TaCoRh in C2/m, -1.5% biaxial strain in the (001) plane | BEEF-vdW | cell volume per atom: 14 Å³ per atom